Calculated properties

Formula & Symmetry & Theory & Magnetic moment per formula unit [μB] \\
\hline
Gd$_{2}$O$_{3}$ & P2$_{1}$/m, monoclinic & BEEF-vdW & 0.00 \\
Fe2CoGa & F-43m & r²SCAN & 6.42 \\
Mg$_{2}$Cd$_{3}$Pb$_{4}$ & I4/mmm, tetragonal & r²SCAN & 0.00 \\
fct CoPt & - & r²SCAN & 2.51 \\
KLiFeCl4 & P21 & r²SCAN+U+rVV10 & 0.00 \\
MnCoAs$_{2}$O$_{7}$ & C2, monoclinic & r²SCAN & 0.00 \\
MgPH$_{2}$Br & I2$_{1}$2$_{1}$2$_{1}$, orthorhombic & r²SCAN & 0.00 \\
Tl$_{2}$Fe$_{3}$S$_{4}$ & Ibam, orthorhombic & r²SCAN & 0.00 \\
MnFeNi$_{2}$ & Cmmm, orthorhombic & GGA-PBEsol & 0.00 \\
Rb14Fe17O32 & R32 & r²SCAN+U & 4.00 \\
CuI & P-3m1, trigonal & r²SCAN+rVV10 & 0.00 \\
Ag$_{2}$GaAlS$_{4}$ & I-4, tetragonal & r²SCAN & 0.00 \\
SrLa2Nb2WO12 & P21/c & r²SCAN & 0.00 \\
Mo5Fe & Cmmm & r²SCAN & 0.00 \\
Cu3GeSi2O9 & P-1 & r²SCAN+U & 0.00 \\
Lu$_{4}$S$_{3}$ & R-3m, rhombohedral & r²SCAN+rVV10 & 0.00 \\